| compound | space group | method | wire-grid PER at 248 nm [dB] | WGP transmittance at 248 nm [%] |
|---|---|---|---|---|
| TiV₆Ge | Pm-3, No. 200 | Meep, on r2SCAN | 29.6 | 52 |